First-principles data

When Pb5CdTe6 (C2/m) is calculated with PET-MAD-S 1.6 (machine-learned potential), the unit cell volume is 813.4 Å³ and the number of formula units Z is 2.
We ran Stillinger-Weber (force field) on Cd3S2Se (P3m1) and found that its unit cell volume (6 atoms) is 154.6 Å³.
When SrVF6 (Fm-3m) is calculated with MS-B86bl, the cell volume is 646.5 Å³, the number of atoms in the cell is 32 and the volume per atom is 20.20 Å³.
We ran DFT-r2SCAN on Ca2InSbO6 (P21/c) and found that its volume of the conventional unit cell is 249.6 Å³ and its number of formula units Z is 2.
When monoclinic Ga₂SbTeSe₃ (Cm, monoclinic) is calculated with DFT-PBEsol, the unit cell volume is 363.3 Å³ and the number of formula units Z is 2.
When HfTi2C2 (R-3m) is calculated with DFT-r2SCAN, the unit-cell volume (hexagonal axes, Z = 3) is 197.2 Å³.
We ran DFT (LDA) on cubic Al₃In (Pm3̄m, cubic) and found that its cell volume is 72.38 Å³ and its number of atoms in the cell is 4.
We ran DFT-PBE on cubic TiNbBe₂ (Fm3̄m, cubic) and found that its unit-cell volume (Z = 4) is 208.6 Å³ and its volume per atom is 13.04 Å³.